orthorhombic V6CoRu5 [Immm]
functional: r2SCAN
unit cell volume: 317.3 Å³
number of atoms in the cell: 24

rhombohedral Cu4TiSe4 [R3m]
functional: HSE06
unit cell volume (hexagonal axes): 559.4 Å³
number of formula units Z: 3
volume per atom: 20.72 Å³